GGA-PBEsol predicts that ZnGaPS (space group R3m) has a unit cell volume (hexagonal axes, 12 atoms) of 236.7 Å³.
MACE-MPA-0 (machine-learned potential) gives Sc2Hf3C4P (space group R3m) a unit cell volume (hexagonal axes, Z = 3) of 411.2 Å³.
r²SCAN predicts that Ca3Mg9Rh2 (space group Immm) has a cell volume V of 661.1 Å³ and a number of atoms in the cell of 28.
PET-OMat-S (machine-learned potential) gives Ti4Mo (space group I4/m) a unit-cell volume of 169.0 Å³, a number of atoms in the cell of 10 and a volume per atom of 16.90 Å³.